Simulation summary

At the r2SCAN+rVV10 level, C7H7CuNO6 (space group C2/c) shows a N-site Vzz of -6.46 ×10²¹ V/m², a quadrupole asymmetry parameter for nitrogen of 0.16, a magnitude of CQ(N) of 3.19 MHz, a maximum nitrogen nuclear quadrupole resonance (NQR) frequency of 2.52 MHz, a Cu-site Vzz of 17.9 ×10²¹ V/m² and a quadrupole asymmetry parameter for copper of 0.77.
According to r2SCAN+U, LuNiO3 (space group P21/c) has a Lu-site Vzz of -17.0 ×10²¹ V/m², a quadrupole asymmetry parameter for lutetium of 0.44, a magnitude of CQ(Lu) of 1431 MHz and a maximum lutetium nuclear quadrupole resonance (NQR) frequency of 300 MHz.